[r²SCAN] Nd3Mn4Sn4 [Immm, no. 71] (remark: 4f moments left out): total magnetic moment per formula unit = 0.00 μB